* vanadium monoboride (VB) (#141), at 10 GPa: PBEsol+DMFT electronic specific-heat coefficient γ 1.642 mJ/(mol K²)
* Al16Os7Ti6 (#225): DFT (r2SCAN) E_hull 92 meV per atom, cohesive energy Ec 5.43 eV per atom, N(EF) 0.55 per eV per atom, band value of the electronic specific heat coefficient 37.4 mJ/(mol K²), density 7.65 g cm⁻³, DFT+SOC formation energy -0.514 eV per atom